According to DFT (r2SCAN), Zr5Al [Cmmm] has a cell volume V of 262.1 Å³ and a number of atoms in the cell of 12.
According to r²SCAN+U+rVV10, Cs2LiMnBr5 [Cmc21] has a cell volume V of 1229 Å³, a number of atoms in the cell of 36 and a volume per atom of 34.13 Å³.
According to DFT (PBE), MnCrOS [Pm] has a cell volume V of 113.4 Å³ and a number of formula units Z of 2.
At the DFT (r2SCAN) level, Sc4Cu3Pd [Cmmm] shows a cell volume V (Z = 2) of 276.4 Å³.
At the PET-OMAD-S (machine-learned potential) level, MgHgZnTe3 [P3m1] shows a cell volume V of 191.5 Å³, a number of atoms in the cell of 6 and a volume per atom of 31.92 Å³.
According to DFT (PBEsol), ScPdGa [Pnma] has a cell volume V (Z = 4) of 202.4 Å³ and a volume per atom of 16.86 Å³.
According to DFT (PBEsol), Na2FeC5N6H4O3 [Pnnm] has a cell volume V of 1136 Å³, a number of formula units Z of 4 and a volume per atom of 13.53 Å³.
According to DFT (r2SCAN), Pd4In3Ge [Im-3m] has a cell volume V of 273.1 Å³, a number of atoms in the cell of 16 and a volume per atom of 17.07 Å³.
At the DFT (r2SCAN) level, Ga2Al3P5 [C2] shows a cell volume V (20 atoms) of 407.8 Å³.
According to DFT (PBEsol), CuAlGeSe4 [I-4] has a cell volume V of 318.0 Å³ and a number of atoms in the cell of 14.
According to vdW-DF3-opt2, W3Zn2CdAl6 [Fmmm] has a cell volume V of 729.9 Å³ and a number of formula units Z of 4.
At the DFT (r2SCAN) level, Rb2O2 [Immm] shows a cell volume V (Z = 2) of 176.8 Å³.
According to B3LYP, Nd3Ni13B2 [P6/mmm] has a cell volume V of 247.0 Å³ and a number of formula units Z of 1.
According to DFT (r2SCAN), MgHgS2 [R3m] has a cell volume V (hexagonal axes) of 291.5 Å³, a number of atoms in the cell of 12 and a volume per atom of 24.29 Å³.
At the DFT (PBE) level, MgCd2ZnS2O2 [Amm2] shows a cell volume V of 313.4 Å³ and a number of formula units Z of 2.
According to PET-OMat-S+D3(BJ) (machine-learned potential), Hg4S2SeTe [P3m1] has a cell volume V of 232.1 Å³, a number of atoms in the cell of 8 and a volume per atom of 29.02 Å³.
At the PET-OMat-S (machine-learned potential) level, Na2ZnSnSe2S2 [C2] shows a cell volume V (Z = 2) of 440.2 Å³.
At the DFT (r2SCAN) level, W3MoTcN3 [P3m1] shows a cell volume V (Z = 1) of 91.36 Å³.
At the SevenNet-l3i5 (machine-learned potential) level, TiTaNi [Fmmm] shows a cell volume V of 364.7 Å³ and a number of formula units Z of 8.
According to rev-vdW-DF2, Sr2TeCl2 [R-3m] has a cell volume V (hexagonal axes, 15 atoms) of 502.0 Å³.
At the DFT (LDA) level, Pb3SnZnTe5 [R3m] shows a cell volume V (hexagonal axes, Z = 3) of 907.0 Å³.
At the PBE+D3(BJ) level, MoReTe4 [Cm] shows a cell volume V (Z = 2) of 294.1 Å³ and a volume per atom of 24.51 Å³.
According to DFT (r2SCAN), AlBr2F [Cmc21] has a cell volume V (Z = 4) of 556.0 Å³.
According to PET-OMat-S+D3(BJ) (machine-learned potential), Zn2Al2S5 [P-3m1] has a cell volume V of 153.9 Å³ and a number of atoms in the cell of 9.
According to PET-OMat-S+D3(BJ) (machine-learned potential), LiGaS2 [Pmn21] has a cell volume V of 157.1 Å³ and a number of atoms in the cell of 8.
At the rev-vdW-DF2 level, ZrMoSe4 [P-6m2] shows a cell volume V of 136.1 Å³ and a number of formula units Z of 1.
According to r²SCAN+rVV10, K2Ag [P-3m1] has a cell volume V of 154.1 Å³ and a number of formula units Z of 1.
According to PET-OMat-S (machine-learned potential), MnNi6Ga [P-6m2] has a cell volume V of 90.78 Å³, a number of formula units Z of 1 and a volume per atom of 11.35 Å³.
At the optB88-vdW level, Mo [Im-3m] shows a cell volume V of 31.63 Å³ and a number of atoms in the cell of 2.
According to DFT (PBEsol), BaLu2S4 [Fd-3m] has a cell volume V of 1555 Å³, a number of atoms in the cell of 56 and a volume per atom of 27.77 Å³.
At the hybrid DFT (HSE06) level, ZrAl2 [P6/mmm] shows a cell volume V (3 atoms) of 53.58 Å³.
At the optB88-vdW level, SrZn [R-3m] shows a cell volume V (hexagonal axes, 12 atoms) of 407.6 Å³.